DFT results

Formula & Space group & Functional & Extinction coefficient κ of the film at a wavelength of 365 nm & n (film, λ = 365 nm) \\
\hline
PbBi$_{6}$S$_{4}$ & R$\bar{3}$m, #166 & r²SCAN, with independent particles & 3.69 & 3.42 \\